Computed values

With PET-OMAD-S (machine-learned potential), we obtain for WV2SiC4 (P3m1, no. 156) (remark: without LO-TO splitting) an ω_max(Γ) of 753 cm⁻¹.
Calculations on a Cd vacancy in wurtzite-stannite Cu2CdGeSe4 (at the chemical potential limit most favorable to the defect) with r2SCAN with HSE06 band edges (remark: further charges may be stable) yield a formation energy E_f of the defect with charge -1 for a Fermi level at the top of the valence band of 1.83 eV and a formation energy E_f of the defect with charge -2 for a Fermi level at the top of the valence band of 2.03 eV.
With r2SCAN meta-GGA, we obtain for Li2ZnGe (F-43m, no. 216) a density of 4.45 g cm⁻³ and an E_coh of 2.49 eV/atom. When Li2ZnGe (low-temperature β, Li2ZnSi type, P-3m1) is measured, the density is 3.77 g/cm³ (X-ray density, X-ray diffraction).
Calculations on NaGaNpO5 (C2/c, no. 15) with r2SCAN+U yield a dNN(Ga–O) of 1.84 Å, a dNN(Np–O) of 2.03 Å and a dNN(Na–O) of 2.36 Å.
With PET-OMAD-S+D3(BJ) (machine-learned potential), we obtain for Sc2Sb2Se3Te3 (Cm) a V/N of 26 A^3/atom.
Calculations on Ta6W5Ge (Immm, no. 71) with r2SCAN meta-GGA yield an ε2^inter(0.5 eV) of 62, an ε2^inter(0.75 eV) of 48, an ε2^inter(1 eV) of 36, an ε2^inter(1.25 eV) of 37, an ε2^inter(1.5 eV) of 35 and an ε2^inter(2 eV) of 29.
With r2SCAN+D3(BJ)-ATM, we obtain for Na3TaSe2S2 (Fmm2, no. 42) an alloy formation enthalpy from the I-42m parent compounds Na3TaS4 and Na3TaSe4 of 0.606 meV atom⁻¹.
Calculations on an O vacancy in Ag2Ta4O11 (R-3c, no. 167) (Wyckoff position 36f (0.03, 0.28, 0.53), chemical potentials set by the host's decomposition products) with r2SCAN with HSE06 band edges (remark: further charges may be stable) yield a defect formation energy with EF halfway between the VBM and CBM of 2.53 eV.
Calculations on CrSnO4 (C2/m) with r2SCAN+U yield a total magnetic moment per atom of 0.3 Bohr magnetons per atom.
Calculations on hole transport in CaB2C2 (I4/mcm, no. 140) with r2SCAN+SOC (remark: The undoped crystal's own electrons and holes change the coefficient by 10 μV/K or more up to 10¹⁸ per cm³ at 600 K and up to 10¹⁹ at 900 K, and the second set's often at heavier doping and lower temperature too. Those values hang on the gap, and on giving electrons and holes the same relaxation time. r2SCAN usually makes a gap too narrow. HSE06 gives these bands a gap of 0.98 eV) yield a S at carrier concentration 1e+18 cm⁻³ and T = 300 K of 568 uV/K, a S at carrier concentration 1e+19 cm⁻³ and T = 300 K of 371 uV/K, a S at carrier concentration 1e+20 cm⁻³ and T = 300 K of 186 uV/K and a S at carrier concentration 1e+21 cm⁻³ and T = 300 K of 67 uV/K.
Calculations on the (011) face of IrIn3 (Pnma, no. 62) (In-terminated, with In and Ir beneath) with r2SCAN meta-GGA yield a surface formation energy of 0.8 J m-2.
Calculations on In2Sb2TeS5 (Cm, no. 8) with DFT-LDA yield a formation energy per atom of -0.4 eV/atom.